{"compound": "Cu-doped CoSn (Cu on 2/12 Co sites)", "method": "r²SCAN", "volume change on forming from the elements [%]": -11.51, "heat of formation [eV/atom]": -0.0179, "energy above competing phases [eV/atom]": 0.0008}
{"compound": "AuSn4(s)", "method": "r²SCAN", "volume change on forming from the elements [%]": -0.192, "heat of formation [kJ/mol]": -34.60, "energy above competing phases [kJ/mol]": 15.0}
{"compound": "Ag3Sn with Pd on 4 of 18 Ag sites and Pb on 1 of 6 Sn sites", "method": "r²SCAN", "remark": "it fails the test of stability", "volume change on forming from the elements [%]": -6.51, "heat of formation [eV/atom]": -0.125, "energy above competing phases [eV/atom]": 0.072}
{"compound": "CuGa2(s)", "method": "r²SCAN", "volume change on forming from the elements [%]": -8.57, "heat of formation [kJ/mol]": -22.68, "energy above competing phases [kJ/mol]": -6.3}
{"compound": "Ni3Sn4(s)", "method": "r²SCAN", "volume change on forming from the elements [%]": -12.5, "heat of formation [kJ/mol]": -165.2, "energy above competing phases [kJ/mol]": -7.7}
{"compound": "Pd-doped Ni3Sn2 (Pd on 5/12 Ni sites)", "method": "r²SCAN", "volume change on forming from the elements [%]": -11.70, "heat of formation [eV/atom]": -0.3844, "energy above competing phases [eV/atom]": 0.0110}
{"compound": "Ag-doped Au2Al (Ag on 5/16 Au sites)", "method": "r²SCAN", "volume change on forming from the elements [%]": -2.71, "heat of formation [eV/atom]": -0.262, "energy above competing phases [eV/atom]": 0.025}
{"compound": "CoSb3(s)", "method": "r²SCAN", "volume change on forming from the elements [%]": -11.9, "heat of formation [kJ/mol]": -57.6, "energy above competing phases [kJ/mol]": -28.8, "Young's modulus [GPa]": 160, "bulk modulus [GPa]": 92, "shear modulus [GPa]": 66}
{"compound": "Pt3In(s)", "method": "r²SCAN", "volume change on forming from the elements [%]": -10.33, "heat of formation [kJ/mol]": -167.44, "energy above competing phases [kJ/mol]": -26.92, "Young's modulus [GPa]": 189.000, "bulk modulus [GPa]": 219.2, "shear modulus [GPa]": 69.7}
{"compound": "In-doped PtAl (In on 6/12 Al sites)", "method": "r²SCAN", "remark": "it fails the test of stability", "volume change on forming from the elements [%]": -10.4, "heat of formation [eV/atom]": -0.794, "energy above competing phases [eV/atom]": 0.057}
{"compound": "AuAl-based alloy with site fractions of 1/12 Pt on the Au sublattice and 4/12 Pb on the Al sublattice", "method": "r²SCAN", "remark": "it fails the test of stability", "volume change on forming from the elements [%]": 3.58, "heat of formation [eV/atom]": -0.313, "energy above competing phases [eV/atom]": 0.055}
{"compound": "NiSn with Cu on 1 of 10 Ni sites", "method": "r²SCAN", "volume change on forming from the elements [%]": -10.2, "heat of formation [eV/atom]": -0.251, "energy above competing phases [eV/atom]": -0.00027}
{"compound": "AgIn2-based alloy with site fractions of 3/8 Au on the Ag sublattice and 3/16 Pb on the In sublattice", "method": "r²SCAN", "remark": "it fails the test of stability", "volume change on forming from the elements [%]": -3.44, "heat of formation [eV/atom]": -0.0825, "energy above competing phases [eV/atom]": 0.0578}
{"compound": "Ni3In7(s)", "method": "r²SCAN", "volume change on forming from the elements [%]": -10.2, "heat of formation [kJ/mol]": -176, "energy above competing phases [kJ/mol]": -15}
{"compound": "Pd-doped Cu7In3 (Pd on 8/28 Cu sites)", "method": "r²SCAN", "remark": "it fails the test of stability", "volume change on forming from the elements [%]": -8.91, "heat of formation [eV/atom]": -0.2093, "energy above competing phases [eV/atom]": 0.0713}
{"compound": "Cu3Al-based alloy with site fractions of 9/18 Ni on the Cu sublattice and 3/6 Bi on the Al sublattice", "method": "r²SCAN", "remark": "it fails the test of stability", "volume change on forming from the elements [%]": -11.4, "heat of formation [eV/atom]": -0.0490, "energy above competing phases [eV/atom]": 0.17}
{"compound": "Zn-doped Cu6Sn5 (Zn on 4/12 Cu sites)", "method": "r²SCAN", "volume change on forming from the elements [%]": -3.02, "heat of formation [eV/atom]": -0.00698, "energy above competing phases [eV/atom]": 0.056}
{"compound": "Pd-doped Ag3Sn (Pd on 7/18 Ag sites)", "method": "r²SCAN", "remark": "it fails the test of stability", "volume change on forming from the elements [%]": -8.01, "heat of formation [eV/atom]": -0.2429, "energy above competing phases [eV/atom]": 0.0689}
{"compound": "Ag2Ga-based alloy with site fractions of 4/18 Au on the Ag sublattice and 2/9 Sb on the Ga sublattice", "method": "r²SCAN", "remark": "it fails the test of stability", "volume change on forming from the elements [%]": -5.93, "heat of formation [eV/atom]": -0.00861, "energy above competing phases [eV/atom]": 0.099}
{"compound": "NiSb3-based alloy with site fractions of 3/8 Pt on the Ni sublattice and 12/24 Pb on the Sb sublattice", "method": "r²SCAN", "remark": "it fails the test of stability", "volume change on forming from the elements [%]": -0.92, "heat of formation [eV/atom]": -0.1316, "energy above competing phases [eV/atom]": 0.0996}
{"compound": "Zn-doped AuAl2 (Zn on 4/14 Al sites)", "method": "r²SCAN", "volume change on forming from the elements [%]": 12.1, "heat of formation [eV/atom]": -0.386, "energy above competing phases [eV/atom]": 0.016}
{"compound": "Co2Al9(s)", "method": "r²SCAN", "volume change on forming from the elements [%]": -1.75, "heat of formation [kJ/mol]": -307, "energy above competing phases [kJ/mol]": -25, "Young's modulus [GPa]": 203, "bulk modulus [GPa]": 116, "shear modulus [GPa]": 84}
{"compound": "Cu3Sn with In on 5 of 10 Sn sites", "method": "r²SCAN", "volume change on forming from the elements [%]": -9.07, "heat of formation [eV/atom]": -0.00688, "energy above competing phases [eV/atom]": 0.022}
{"compound": "Ag9In4 with Au on 7 of 36 Ag sites and Zn on 5 of 16 In sites", "method": "r²SCAN", "volume change on forming from the elements [%]": -4.11, "heat of formation [eV/atom]": -0.0888, "energy above competing phases [eV/atom]": 0.031}